When Cs4AuH3 (Pmmm) is calculated with r2SCAN+rVV10, the mean electron mass is 0.42 electron masses.
We ran r2SCAN+U on LiFeF6 (P42nm) and found that its site moments (Fe) is 2.51 μB.
When mobile holes (h⁺) in protactinium(V) oxybromide (No. 12) is calculated with HSE06+SOC, the Seebeck coefficient at 600 K (doping 1e+18 per cm³) is 707 μV/K, the Seebeck coefficient at 600 K (doping 1e+19 per cm³) is 509 μV/K, the Seebeck coefficient at 600 K (doping 1e+20 per cm³) is 312 μV/K and the Seebeck coefficient at 600 K (doping 1e+21 per cm³) is 126 μV/K.
When a W_Mo center in Ti₂MoSi₂ (No. 127) (substituted fraction x = 1/6) is calculated with r2SCAN+rVV10, the substitution energy is 0.3 eV.